Simulation summary

1. Li3AuTe2 [I4132]: DFT-r2SCAN unit-cell volume 1119 Å³, number of atoms in the cell 48
2. Y2PtIn [P4/mmm]: PET-OMat-S (machine-learned potential) unit-cell volume 96.53 Å³, number of formula units Z 1, volume per atom 24.13 Å³
3. orthorhombic ScTiCo2 [Cmmm]: PET-OMat-S (machine-learned potential) unit-cell volume (8 atoms) 113.9 Å³
4. triclinic BaTeF6 [P-1]: r2SCAN+rVV10 unit-cell volume (Z = 2) 232.8 Å³
5. rhombohedral In2Al5P6As [R3m]: PET-MAD-S 1.6+D3(BJ) (machine-learned potential) unit-cell volume (hexagonal axes) 922.8 Å³, number of atoms in the cell 42
6. orthorhombic CaHOF [Pmn21]: DFT-HSE06 unit-cell volume (Z = 2) 98.37 Å³, volume per atom 12.30 Å³
7. SrMgPd2Si2 [P-3m1]: DFT-PBEsol unit-cell volume 113.9 Å³, number of atoms in the cell 6
8. orthorhombic Zr2SeS [Imma]: GFN1-xTB (tight binding) (remark: doubtful: it relaxed to a cell whose proportions differ from the given one's by over 8%) unit-cell volume 334.8 Å³, number of formula units Z 4
9. orthorhombic AgRhCo [Pmm2]: PET-OMat-S (machine-learned potential) unit-cell volume (Z = 2) 87.49 Å³
10. monoclinic Zr3SnC2Sb [P21/m]: DFT-r2SCAN unit-cell volume (Z = 2) 256.2 Å³
11. monoclinic ordered VS0.5Te0.75Se0.75 [Pm]: r2SCAN+rVV10 unit-cell volume (12 atoms) 261.9 Å³
12. rhombohedral LiYS2 [R-3m]: r2SCAN+rVV10 unit-cell volume (hexagonal axes, 12 atoms) 241.6 Å³, volume per atom 20.13 Å³